First-principles data

ensemble Monte Carlo (on r2SCAN's valleys corrected by HSE06) gives NaAs (P2_1/c, no. 14) (remark: with couplings borrowed from higher states) an electron drift velocity under an applied field of 100 kV/cm of 0.61 10⁷ cm/s.